Computed values

* Ti$_3$Al$_7$ (P$\bar{1}$), In$_{Al}$ defect (site 3 of 4), 1/21 substitution: HSE substitution energy E$_{sub}$ 0.8 eV
* hexagonal Sb2Te (P-3m1), As substituting for Sb (site 1 of 3), 1 in 24: HSE06+D3(BJ) (remark: doubtful: it includes the strain energy of another functional's geometry) substitution energy E$_{sub}$ 0.1 eV
* Sn2Se3Te (Pm), Al substituting for Sn (next to 5 Se and 1 Te), 1 in 8: optB86b-vdW (remark: doubtful: it includes the strain energy of another functional's geometry) substitution energy E$_{sub}$ -0.7 eV
* LiSr$_3$IrO$_6$ (R$\bar{3}$c), Ba$_{Sr}$ defect, 1/12 substitution: r²SCAN substitution energy E$_{sub}$ 0.4 eV
* Pt$_5$Ni$_3$Cu$_8$ (C2/m), Pd$_{Pt}$ defect (site 1 of 3), 1/15 substitution: PET-OMat-S (machine-learned potential) substitution energy E$_{sub}$ 0.2 eV
* Ba$_7$Al$_{10}$ (R$\bar{3}$m), Zn$_{Al}$ defect (site 2 of 3), 1/20 substitution: GGA-PBEsol substitution energy E$_{sub}$ 0.2 eV
* Rb$_2$Li$_2$ThO$_4$ (C2/m), S$_{O}$ defect (4-fold site), 1/16 substitution: r²SCAN (remark: doubtful) substitution energy E$_{sub}$ 1.9 eV
* NaLiY$_2$F$_8$ (Cmcm), Cl$_{F}$ defect (next to 1 Na and 2 Y), 1/16 substitution: r²SCAN substitution energy E$_{sub}$ 2.9 eV
* SnWO5 (C2), Al substituting for Sn, 1 in 4: GAM (remark: doubtful: it includes the strain energy of another functional's geometry) substitution energy E$_{sub}$ -0.3 eV
* Ga$_8$P$_3$As$_3$Sb$_2$ (Amm2), Sn$_{Ga}$ defect (next to 4 As), 1/16 substitution: WC (remark: doubtful: it includes the strain energy of another functional's geometry) substitution energy E$_{sub}$ 1.2 eV
* orthorhombic MgGeN2 (Pna21), V substituting for Ge, 1 in 8: GGA-PBEsol substitution energy E$_{sub}$ -0.7 eV
* La$_3$Al$_2$ (P4/mbm), Sr$_{La}$ defect (6-fold site), 1/18 substitution: r2SCAN+SOC (remark: doubtful: it includes the strain energy of another functional's geometry) substitution energy E$_{sub}$ 0.6 eV
* VPd$_3$Te$_8$ (C2/m), P$_{Te}$ defect (site 1 of 3), 1/24 substitution: GGA-PBEsol (remark: not the ground state) substitution energy E$_{sub}$ 0.7 eV
* ZnWF$_6$ (R$\bar{3}$), Fe$_{W}$ defect, 1/4 substitution: r²SCAN substitution energy E$_{sub}$ -5.2 eV